Calculated properties

## Tb₂SrO₄ (Pnma, No. 62), at 300 K
DFT (r2SCAN) results
third-order force as a percentage of the second-order force for classical thermal displacements: 15
percentage contribution of four-phonon processes to the scattering of heat-carrying phonons: 11
coherences' conductivity κC as a percentage of total lattice thermal conductivity: 11

## Cu₂RhBa₈ (C2/m, No. 12)
r2SCAN+rVV10 results
cell volume per atom: 48.2 Å^3/atom

## Zr₆Ba₂O₁₃ (C2/m, No. 12)
DFT (r2SCAN) results
L*: 40
CIELAB a*: 3
CIELAB b*: -6
colour coordinate C* (CIELAB): 6

## Ti2Pd9Sb (P4/mmm)
DFT (r2SCAN) results
Sb 5p PDOS per atom integrated over occupied states: 3.2
antimony 5p band centre (filled states only, Fermi level at zero): -4.74 eV

## amorphous Ta2O5, Na on Ta's site, mean over sites
hybrid DFT (HSE06) results
remark: this method missed its lab check; a learned potential made the glass
ε_vert(-3→-4) − E_VBM: 3.77 eV
vertical transition level (-3 → -4), depth below the conduction band minimum: 1.12 eV

## Pmmn CuTe(001) on P-4m2 CdZnTe2(001) [zincblende (100)]
r2SCAN+rVV10 results
remark: this method failed a lab check: work of separation
ideal work of separation (W_sep): 0.25 J m⁻²

## K3YU2O9 (P-3m1)
hybrid DFT (HSE06) results
computed smallest direct gap: 3.90 eV
computed band gap including spin-orbit coupling: 3.42 eV
computed smallest same-k valence-to-conduction gap with SOC: 3.43 eV

## SnCrAsO₆ (P4₂nm, No. 102)
r2SCAN+U and HSE06 results
high-frequency relative permittivity: 4.30
ionic dielectric constant: 7.63
index of refraction: 2.07
n_max − n_min: 0.127
optical reflectivity at photon energies below Eg: 0.122
optical polarizability: 11.6 Å³ per formula unit

## LiTlCdO3 (P21/m)
r2SCAN shifted to the HSE06 gap results
long-wavelength refractive index: 2.28
high-frequency relative permittivity: 5.21
refractive index n (λ = 589 nm): 2.53
Δn(λ → ∞): 0.044
birefringence Δn at 589 nm: 0.226
photon energy hν at the 1 per micron onset of direct absorption: 2.06 eV

## Hf₃GeAs₂ (Immm, No. 71)
DFT (r2SCAN) results
optical reflectivity R at 450 nm: 43 %
optical reflectivity R at 550 nm: 40 %
optical reflectivity R at 633 nm: 36 %
optical reflectivity R at 650 nm: 36 %

## cubic GeTe(100) grown on MoO₃(100)
r2SCAN+rVV10 results
ideal work of separation (W_sep): 0.342 J m⁻²
shortest film–substrate distance: 1.98 Å
interface dipole barrier: -2.04 eV

## ZrSi₁₅S₃₂ (I4̄, No. 82)
B3LYP results
magnetization M: 0.00 μB/atom